Calculated properties

PbIn2O4 [C2/m] / DFT (PBEsol) / density of states within about 0.4 eV of the Fermi energy 0.181 states/eV per atom
CuVO3F [P-1] / r2SCAN+U / EFG tensor eigenvalue Vzz for Cu -17.7 ×10²¹ V/m² / Cu-site field-gradient asymmetry parameter 0.19 / size of the Cu NMR quadrupolar coupling CQ 94.1 MHz / highest-frequency Cu NQR line 47.4 MHz / EFG tensor eigenvalue Vzz for V 4.50 ×10²¹ V/m² / V-site field-gradient asymmetry parameter 0.25
CsK2HgCl5 [Immm] / r2SCAN+rVV10 shifted to the HSE06 gap / refractive index along the a axis at 589 nm 1.79 / nb(589 nm) 1.72 / nc(589 nm) 1.74
Cu(IO3)(OH) [Pnma], at 300 K / r2SCAN+rVV10 / median group speed of heat-carrying modes in the direction of poorest heat conduction 1.3 km s⁻¹ / median relaxation time of heat-carrying phonons along the lowest-κ direction 13 ps
K4NaCd3F12 [Im-3m] / DFT (r2SCAN) / Cd–F nearest-neighbor distance 2.12 angstrom / Na–F nearest-neighbor distance 2.22 angstrom / K–F nearest-neighbor distance 3.07 angstrom
rock-salt CaTe [Fm-3m], (210) surface, ending in CaTe over CaTe / r2SCAN+rVV10 / mean tensile surface stress (τ11 + τ22)/2 0.5 N/m
amorphous 45.4ZnO-30.9GeO2-20.6WO3-3.1In2O3 (mol%) / r2SCAN+rVV10 (remark: a learned potential made the glass) / glass-limit thermal conductivity at room temperature from Cahill's formula 0.75 W/(m·K) / Cahill–Pohl κ_min(T → ∞) 0.81 W/(m·K) / compressional wave velocity 4.02 km s⁻¹ / vT 2.09 km s⁻¹
SrV2O4 [I41/amd] / r2SCAN+U (remark: not an altermagnet) / degree of spin polarisation of a current flowing in the best direction 0.00 % / maximum altermagnetic spin splitting 0.00 eV / average altermagnetic spin splitting 0.000 eV